| Formula | Space group | Functional | Bare intraband plasma frequency ħω_p [eV] | Smallest principal Drude plasma energy ħω_p [eV] | Lowest volume plasmon energy E$_p$ [eV] | Localized surface plasmon resonance quality factor −ε$_1$/ε$_2$ at 633 nm | Solar absorptance α$_s$ (opaque) [%] | Fraction of daylight transmitted by a 10-nm-thick film [%] |
|---|---|---|---|---|---|---|---|---|
| ZnRhNb$_2$ | P4/mmm | r2SCAN meta-GGA | 5.90 | 5.56 | 14.40 | 0.71 | 32 | 24 |